monoclinic strontium gold oxide (Sr6Au2O) [P21/c] by HSE06 -> computed band gap 0.0 eV
cubic manganese titanium antimonide (Mn2TiSb) [Fm-3m] by r2SCAN -> permittivity at 633 nm (ε1) 5.8, permittivity at 633 nm (ε2) 27
BaSn2Bi3 [Pmmn] by r²SCAN+rVV10 -> unscreened plasma energy of free electrons 3.44 eV, least unscreened plasma energy over polarisations 1.40 eV, lowest plasmon 11.05 eV, plasmonic quality −ε1/ε2 at 633 nm 0.03, sunlight absorbed by an opaque piece 41 %, daylight through a 10 nm film 22 %
trigonal Al4In2N5As [P3m1], lattice parameters set to Ga2Al4N5As values by r²SCAN+rVV10 -> density of states within about 0.4 eV of the Fermi level 0.079 states/eV per atom
hexagonal C3S (Ca3SiO5) [P63mc] by HSE06 -> computed least direct gap 4.38 eV, computed band gap with spin-orbit coupling 4.37 eV
hexagonal intermetallic Y3Mg3Rh2Cu [P-62m] by r2SCAN -> electrons per atom (filled shells, Y 4d) 2.2, band centre from the Fermi level (filled shells, Y 4d) -2.08 eV, electrons per atom (filled shells, Rh 4d) 8.6, band centre from the Fermi level (filled shells, Rh 4d) -2.32 eV, electrons per atom (filled shells, Cu 3d) 9.8, band centre from the Fermi level (filled shells, Cu 3d) -3.31 eV
LiO8 [Cm], at 6 GPa by PBEsol -> density of states within about 0.2 eV of the Fermi level 0.244 states/eV per atom
BaLa2TiN4 [Cmcm], electrons by HSE06 + SOC -> highest power factor over relaxation time (300 K) 9.9 ×10¹⁰ W/(m K² s), highest power factor over relaxation time (600 K) 27 ×10¹⁰ W/(m K² s), highest power factor over relaxation time (900 K) 44 ×10¹⁰ W/(m K² s)
SrZnSb [C2/m] by r²SCAN+rVV10 shifted to the HSE06 gap -> refractive index at long wavelengths 3.59, electronic permittivity 12.9, refractive index at 589 nm 4.34, birefringence at long wavelengths 0.469, birefringence at 589 nm 0.755, onset of direct absorption at 1 per μm 1.01 eV
orthorhombic intermetallic BaAl3 [Pmmm] by PBEsol+D3(BJ) (remark: doubtful) -> mean Fermi velocity 7.681 10⁵ m/s
tetragonal tantalum germanide (TaGe) [I41md] by TM -> volume 18 Å³/atom
monoclinic tungsten manganese selenide (WMnSe4) [C2/m] by r²SCAN+rVV10 -> net moment 0.4 μB/atom